First-principles data

Q: What does r2SCAN meta-GGA give for MnNiGa4 in P4/mmm (remark: another spin order may be lower)?
A: The magnetic moment per formula unit is 3.24 μB.

Task: estimate the r2SCAN+rVV10 result for KCu2NbSe4 in Ama2.
Answer: total spin moment 0.00 μB per formula unit

Q: What does r2SCAN meta-GGA give for orthorhombic Br6I8Pt7 in Pnnm?
A: The net moment per formula unit is 0.00 μB.

Q: What does HSE06 hybrid DFT give for Rb2MnI5Br in I4mm (remark: another spin order may be lower)?
A: The net moment is 3.01 μB/formula unit.

Q: What does r2SCAN meta-GGA give for trigonal Nb4TaV in P-3m1?
A: The total magnetic moment per formula unit is 1.54 Bohr magnetons.

Task: estimate the r2SCAN meta-GGA result for rhombohedral MnSe8Ti4 in R-3m (remark: other calculations of this phase find no net moment).
Answer: total magnetic moment per formula unit 6.40 μB

Q: What does r2SCAN meta-GGA give for tetragonal CuGaO8RbSb2 in P42/m?
A: The magnetic moment is 0.00 μB/formula unit.

Q: What does DFT (PBE) give for monoclinic Al5Co2MnNiPt in Pm (remark: another spin order may be lower)?
A: The net magnetic moment is 0.88 μB/formula unit.

Q: What does DFT (PBEsol) give for cubic F6FeNb in Fm-3m?
A: The total magnetic moment per formula unit is 3.00 Bohr magnetons.

Task: estimate the r2SCAN meta-GGA result for monoclinic K2O19Ti7V2 in C2/m (remark: another spin order may be lower).
Answer: magnetic moment per formula unit 2.01 μB

Task: estimate the r2SCAN+U result for tetragonal BaMn2O5Y in P4/nmm.
Answer: net magnetic moment 0.00 μB/formula unit

Task: estimate the r2SCAN meta-GGA result for tetragonal MgPbTb in I4/mmm (remark: 4f moments left out).
Answer: magnetic moment 0.00 μB/formula unit

Q: What does r2SCAN meta-GGA give for rhombohedral Ni17Zr2 in R-3m?
A: The magnetic moment is 7.28 μB per formula unit.

Q: What does r2SCAN meta-GGA give for monoclinic FePd6Pt2 in C2/m (remark: another spin order may be lower)?
A: The net magnetic moment is 5.72 μB per formula unit.

Task: estimate the LDA (VWN) result for monoclinic CoFe2MnNi2 in P2/m (remark: another spin order may be lower).
Answer: magnetic moment per formula unit 11.6 μB

Task: estimate the rVV10 result for MnIrAl2 in P4/mmm.
Answer: total magnetic moment per formula unit 1.48 μB